DFT results

| Crystal | Space group | System | Method | Filled surface-state level above E$_{v}$ [eV] | Mean in-plane tensile surface stress [N/m] |
|---|---|---|---|---|---|
| LaRhS$_{3}$ | Pnma, #62 | (101) face, S-terminated, with La beneath | r2SCAN | 0.32 | 1.6 |
| Ba2CaCoV2F14 | C2/c | (100) surface, ending in half a plane of F over Ba | r2SCAN+U | 0.27 | 0.3 |